Calculated properties

Formula, Symmetry, Method, Remark, Result
MgCdZn₂Se₄, "R3m, no. 160", r²SCAN, -, "unit cell volume (hexagonal axes, 24 atoms) 602.6 Å³; volume per atom 25.11 Å³"
CrCo₆Sn, "P4/mmm, no. 123", rVV10, doubtful, conventional cell volume 95.97 Å³; number of atoms in the cell 8
BaMn7O12, Pm, r²SCAN, -, conventional cell volume 507.6 Å³; number of atoms in the cell 40
KFeO2, Pbca, vdW-DF2, -, unit-cell volume 1052 Å³; number of atoms in the cell 64; volume per atom 16.43 Å³
2H-indium arsenide, -, GGA-PBE, -, unit cell volume 117.9 Å³; number of atoms in the cell 4; volume per atom 29.48 Å³
RuGaO₃, "R3̄, no. 148", GGA-PBEsol, -, cell volume (hexagonal axes) 305.5 Å³; number of formula units Z 6
La3Pt2CuIn3, P-62m, PET-MAD-S 1.6 (machine-learned potential), -, unit cell volume (9 atoms) 213.6 Å³
Zn₄Hg₂S₅Se, "P3m1, no. 156", Stillinger-Weber (force field), -, unit cell volume 262.0 Å³; number of formula units Z 1
Pb₂Sn₂HgS₅, "Cm, no. 8", GGA-PBEsol, -, conventional cell volume (20 atoms) 490.7 Å³
W2CoNiAl4, P4/mmm, MACE-MPA-0 (machine-learned potential), -, unit cell volume (Z = 1) 106.8 Å³
CdZn3Te4, Pmm2, GGA-PBEsol, -, volume of the unit cell 234.9 Å³; number of formula units Z 1; volume per atom 29.36 Å³
ZnSi₂Bi₂, "P1̄, no. 2", r2SCAN+rVV10, -, unit cell volume 2022 Å³; number of atoms in the cell 80; volume per atom 25.28 Å³
Cu₆P₂Se₅S₃, "Pm, no. 6", r²SCAN, -, unit cell volume (16 atoms) 305.6 Å³
TiRh₂, "Cmmm, no. 65", GGA-PBEsol, -, unit-cell volume (Z = 4) 167.9 Å³; volume per atom 13.99 Å³
Ta₂Te₉, "P1̄, no. 2", r2SCAN+rVV10, -, volume of the unit cell (Z = 2) 720.7 Å³
Ca₆N₃Br₂F, "P3̄m1, no. 164", r²SCAN, -, unit cell volume (12 atoms) 223.2 Å³; volume per atom 18.60 Å³
TlGaTe2, I4/mcm, MACE-MPA-0 (machine-learned potential), -, volume of the unit cell 521.7 Å³; number of formula units Z 4
Ta2WCN2, Pm, r²SCAN, -, unit cell volume 67.79 Å³; number of formula units Z 1; volume per atom 11.30 Å³
GdTl₃, "Pm3̄m, no. 221", MACE-MPA-0 (machine-learned potential), -, unit cell volume 110.5 Å³; number of atoms in the cell 4; volume per atom 27.62 Å³
Sc₃Ga₂N₅, "C2/m, no. 12", SevenNet-0 (machine-learned potential), -, unit cell volume 216.7 Å³; number of formula units Z 2
eulytine (bismuth orthosilicate), -, LDA, -, conventional cell volume (Z = 4) 1047 Å³; volume per atom 13.77 Å³
C₁₇H₁₇N₃Zn, "C2/c, no. 15", r2SCAN+rVV10, -, unit cell volume 1408 Å³; number of atoms in the cell 152
CaPd3O6, Cmmm, r²SCAN, -, conventional cell volume 232.6 Å³; number of formula units Z 2
Cs₂MnO₃, "Cmcm, no. 63", r2SCAN+U, -, conventional cell volume 503.8 Å³; number of atoms in the cell 24